Formula  Symmetry  Theory  Result
calcium silver chloride CaAgCl$_4$  I4$_1$md, no. 109  r2SCAN+rVV10  unit cell volume (24 atoms) 629.5 Å³
BaPt2As2  I4/mmm  DFT-PBEsol  unit cell volume (20 atoms) 407.3 Å³
gadolinium vanadium oxide Gd$_3$VO$_7$  C222$_1$, no. 20  DFT-r2SCAN  unit cell volume 579.9 Å³; number of atoms in the cell 44
rubidium mercury telluride RbHg$_3$Te  P$\bar{6}$m2, no. 187  DFT-r2SCAN  unit cell volume (Z = 1) 178.2 Å³
bismuth rhodium bromide BiRhBr$_6$  C2, no. 5  rVV10  unit cell volume (Z = 2) 500.6 Å³
dipotassium disulfide  Immm, no. 71  PET-OMat-S+D3(BJ) (machine-learned potential)  unit cell volume 253.5 Å³; number of atoms in the cell 8; volume per atom 31.69 Å³
indium gallium aluminum phosphide In$_3$GaAlP$_5$  Cm, no. 8  rev-vdW-DF2  unit cell volume (20 atoms) 479.7 Å³
OsMnSn4  I422  DFT-PBEsol  unit cell volume (Z = 2) 230.7 Å³
alpha-lithium aluminum hexahydride  -  DFT-r2SCAN  unit cell volume (hexagonal axes, Z = 6) 519.6 Å³; volume per atom 8.660 Å³
La-Mn-Ga compound LaMnGa$_3$  I4mm, no. 107  DFT-r2SCAN  unit cell volume (10 atoms) 203.2 Å³
Pt-Ni-Bi compound Pt$_6$NiBi  P4/mmm, no. 123  DFT-PBEsol  unit cell volume 125.4 Å³; number of formula units Z 1
Sc-Ru-Bi compound Sc$_6$RuBi$_2$  P$\bar{6}$2m, no. 189  DFT-r2SCAN  unit cell volume (9 atoms) 208.7 Å³; volume per atom 23.19 Å³
tantalum tungsten gallium boride TaWGaB$_2$  Pmmn, no. 59  DFT-r2SCAN  unit cell volume (Z = 2) 114.5 Å³; volume per atom 11.45 Å³
lithium tantalum gold hydride LiTa$_3$Au$_2$H$_4$  P4/mmm, no. 123  DFT-r2SCAN  unit cell volume 109.7 Å³; number of atoms in the cell 10
CeCo3B2  P6/mmm, no. 191  r2SCAN+rVV10  unit cell volume 65.28 Å³; number of formula units Z 1
MgSrBaS$_2$I$_2$  I4mm, no. 107  Hartree-Fock  unit cell volume 482.6 Å³; number of atoms in the cell 14; volume per atom 34.47 Å³
CGe$_9$Si$_2$  P3m1, no. 156  GFN1-xTB (tight binding)  unit cell volume 264.4 Å³; number of formula units Z 1
nickel palladium silicide Ni$_2$PdSi$_4$  R$\bar{3}$m, no. 166  DFT-r2SCAN  unit cell volume (hexagonal axes) 285.0 Å³; number of atoms in the cell 21
barium scandium gold selenide BaScAuSe$_3$  P2$_1$/m, no. 11  DFT-HSE06  unit cell volume 309.0 Å³; number of atoms in the cell 12; volume per atom 25.75 Å³
GaAuSiO$_5$  Aem2, no. 39  DFT-r2SCAN  unit cell volume (64 atoms) 965.8 Å³
OsCs$_2$O$_2$Cl$_4$  C2/m, no. 12  r2SCAN+D3(BJ)-ATM  unit cell volume (Z = 2) 478.8 Å³; volume per atom 26.60 Å³
Hg$_4$SSe$_3$  Cm, no. 8  DFT (LDA)  unit cell volume 446.5 Å³; number of atoms in the cell 16
nickel trialuminide  Fm$\bar{3}$m, no. 225  DFT-r2SCAN  unit cell volume (16 atoms) 220.8 Å³
MgZnSe2  P-4m2  SOGGA  unit cell volume 96.14 Å³; number of atoms in the cell 4; volume per atom 24.04 Å³
NiRu3  C2/m  MACE-MPA-0 (machine-learned potential)  unit cell volume (Z = 2) 106.4 Å³; volume per atom 13.30 Å³
Nb-Mo-Ni compound Nb$_4$Mo$_3$Ni  Pmmm, no. 47  MACE-MPA-0 (machine-learned potential)  unit cell volume (Z = 1) 131.5 Å³
Cd$_4$SSe$_2$Te  I$\bar{4}$2m, no. 121  DFT-HSE06  unit cell volume (16 atoms) 472.1 Å³; volume per atom 29.50 Å³
cesium cerium cadmium selenide CsCeCdSe$_3$  Cmcm, no. 63  DFT-r2SCAN  unit cell volume (24 atoms) 813.8 Å³
silver aluminum germanide AgAlGe  F$\bar{4}$3m, no. 216  MACE-MPA-0 (machine-learned potential)  unit cell volume 238.1 Å³; number of formula units Z 4; volume per atom 19.84 Å³
platinum zinc germanide PtZn$_2$Ge  P6$_3$/mmc, no. 194  DFT-r2SCAN  unit cell volume (Z = 2) 127.0 Å³
CoMn$_2$AsN  I4/mcm, no. 140  DFT-r2SCAN  unit cell volume (20 atoms) 250.6 Å³
Cl$_3$F  Cmc2$_1$, no. 36  PET-MAD-S 1.6+D3(BJ) (machine-learned potential)  unit cell volume (Z = 4) 382.0 Å³